Task: estimate the r²SCAN+rVV10 result for Cs₂F₂HgI₂ (I4/mmm).
Answer: cesium electric field gradient (Vzz) 6.87 ×10²¹ V/m², Cs-site field-gradient asymmetry parameter 0.00, unsigned quadrupole coupling constant (QCC) of Cs 0.570 MHz, highest NQR transition frequency for Cs 0.122 MHz, iodine electric field gradient (Vzz) 55.9 ×10²¹ V/m² and I-site field-gradient asymmetry parameter 0.00

Task: estimate the DFT-r2SCAN result for La6InBi (P4/mmm).
Answer: plasma frequency ωp 3.35 eV, √⟨v_F²⟩ 3.44 ×10⁵ m/s, figure of merit ρ0λ 16.2 ×10⁻¹⁶ Ω m², minimum unscreened plasma frequency 3.16 eV, maximum Drude plasma frequency 3.45 eV and ρ × λ (best axis) 15.5 ×10⁻¹⁶ Ω m²